crystal	symmetry	system	theory	remark	result
4H-carborundum	P6₃mc	chlorine–nitrogen complex (Cl_{C}–N_{C})	DFT-r2SCAN	Cl_C–N_C(+4) may not be converged	transition level above valence band (+4/+3) 0.82 eV
amorphous Zr₇₃Al₂₇	-	-	DFT-r2SCAN	a learned potential made the glass	density 5.734 g/cm³; mean coordination 12.137; mean bond length 3.117 Å; formation energy -0.164 eV/atom
B₂Pd₃Pt₃	Cmcm	-	DFT-r2SCAN	-	interband ε2 (0.5 eV) 73; interband ε2 (0.75 eV) 44; interband ε2 (1 eV) 34; interband ε2 (1.25 eV) 28; interband ε2 (1.5 eV) 23; interband ε2 (2 eV) 16
Nd(HCO₂)₃ (neodymium(III) formate)	R3m	-	DFT-r2SCAN	-	largest longitudinal e 0.36 C/m²; largest longitudinal d 5.7 pC/N; largest shear d 11.0 pC/N; size of hydrostatic d 2.4 pC/N; largest longitudinal g 89.3 mV m/N; largest thickness coupling k2 2.0 %
CaO₃Tl	Pm3̄m	-	DFT-PBEsol	without LO-TO splitting	top optical phonon 683 cm⁻¹
MnPbPd₂	Fm3̄m	under biaxial strain of +2.4% in the (001) plane	DFT-r2SCAN	-	lowest optical phonon at the zone centre (negative if imaginary) 82.59 cm⁻¹
Tl2InGaTe4	P4/nbm	temperature: 300	r2SCAN+rVV10	-	lattice thermal conductivity along c at 300 K by the Boltzmann equation in r2SCAN 0.75 W/(m K)
Er₃Si₅/Si(100) contact, with interfacial Be	-	-	r2SCAN with HSE06 band edges	this method failed its lab check; 4f levels left out	electron barrier 0.18 eV; hole barrier 0.94 eV